- Zn₃Al₃V₂ (C222): HSE06 hybrid DFT (remark: doubtful: the cell and its end members may not have kept one structure) energy of mixing from VAl3 and VZn3 in the I4/mmm structure 22.63 meV/atom